Computed values

Calculations on Co7Sn (space group Fm-3m) with WC (remark: another spin order may be lower) yield a magnetic moment of 10.12 μB/formula unit.